First-principles data

r2SCAN meta-GGA run on BaAgAl (C2/m) finished: elastic constant (C44) = 18.3 GPa, elastic constant (C55) = 4.8 GPa, elastic constant (C66) = 20.5 GPa, elastic constant (C15) = -4.9 GPa, elastic constant (C25) = -5.7 GPa, elastic constant (C35) = 2.9 GPa
r2SCAN+rVV10 run on SrPtSb2 (Cmcm) finished: elastic constant (C44) = 16.8 GPa, elastic constant (C55) = 21.4 GPa, elastic constant (C66) = 27.1 GPa
r2SCAN meta-GGA run on CaPt3Si2 (C2/m, monoclinic) finished: elastic constant (C44) = 41.8 GPa, elastic constant (C55) = 66.2 GPa, elastic constant (C66) = 72.2 GPa, elastic constant (C15) = -11.4 GPa, elastic constant (C25) = 5.1 GPa, elastic constant (C35) = -6.8 GPa
r2SCAN meta-GGA run on Ba2IrO5 (Pnma, orthorhombic) finished: elastic constant (C44) = 47.6 GPa, elastic constant (C55) = 45.7 GPa, elastic constant (C66) = 47.4 GPa
r2SCAN meta-GGA run on Al3BaPt (I4mm, tetragonal) finished: elastic constant (C11) = 122 GPa, elastic constant (C12) = 31.7 GPa, elastic constant (C13) = 59.9 GPa, elastic constant (C33) = 121 GPa, elastic constant (C44) = 46.3 GPa, elastic constant (C66) = 28.6 GPa
r2SCAN+rVV10 run on La6SSb3Se2 (C2/m, monoclinic) finished: elastic constant (C44) = 69.5 GPa, elastic constant (C55) = 28.8 GPa, elastic constant (C66) = 26.4 GPa, elastic constant (C15) = 20.5 GPa, elastic constant (C25) = -10.7 GPa, elastic constant (C35) = -8.0 GPa
r2SCAN+rVV10 run on Sr2NiCuSb2 (P-6m2) finished: elastic constant (C11) = 124 GPa, elastic constant (C12) = 54.2 GPa, elastic constant (C13) = 31.9 GPa, elastic constant (C33) = 78.0 GPa, elastic constant (C44) = 32.7 GPa
r2SCAN+rVV10 run on GeMnSe5Sr2 (Cmc21, orthorhombic) finished: elastic constant (C11) = 100 GPa, elastic constant (C12) = 28.0 GPa, elastic constant (C13) = 28.7 GPa, elastic constant (C22) = 53.9 GPa, elastic constant (C23) = 31.9 GPa, elastic constant (C33) = 68.1 GPa
r2SCAN meta-GGA run on BO9P2PbZn (P-1, triclinic) finished: elastic constant (C24) = 14.5 GPa, elastic constant (C25) = -3.5 GPa, elastic constant (C26) = 15.7 GPa, elastic constant (C34) = 0.5 GPa, elastic constant (C35) = -1.7 GPa, elastic constant (C36) = 3.3 GPa
r2SCAN meta-GGA run on BiCuS4Sn (Imma, orthorhombic) finished: elastic constant (C11) = 97.8 GPa, elastic constant (C12) = 42.5 GPa, elastic constant (C13) = 51.6 GPa, elastic constant (C22) = 118 GPa, elastic constant (C23) = 56.6 GPa, elastic constant (C33) = 95.7 GPa
r2SCAN meta-GGA run on L12 Fe3Ga (Pm-3m, cubic) finished: elastic constant (C11) = 199 GPa, elastic constant (C12) = 162 GPa, elastic constant (C44) = 131 GPa
r2SCAN meta-GGA run on Ce2MnN3 (Immm) finished: elastic constant (C11) = 243 GPa, elastic constant (C12) = 63.0 GPa, elastic constant (C13) = 91.5 GPa, elastic constant (C22) = 363 GPa, elastic constant (C23) = 99.0 GPa, elastic constant (C33) = 349 GPa
r2SCAN+rVV10 run on Cl3In (C2/m, monoclinic) finished: elastic constant (C46) = -1.3 GPa
r2SCAN+rVV10 run on RbCdI3·H2O (Cc) finished: elastic constant (C11) = 15.2 GPa, elastic constant (C12) = 10.5 GPa, elastic constant (C13) = 11.5 GPa, elastic constant (C22) = 16.0 GPa, elastic constant (C23) = 9.3 GPa, elastic constant (C33) = 25.3 GPa
r2SCAN meta-GGA run on MnRh2Y (Fm-3m, cubic) finished: elastic constant (C11) = 203 GPa, elastic constant (C12) = 101 GPa, elastic constant (C44) = 55.5 GPa
r2SCAN meta-GGA run on ZrTi2Pd4As4 (Pm) finished: elastic constant (C11) = 174 GPa, elastic constant (C12) = 105 GPa, elastic constant (C13) = 94.7 GPa, elastic constant (C22) = 194 GPa, elastic constant (C23) = 116 GPa, elastic constant (C33) = 248 GPa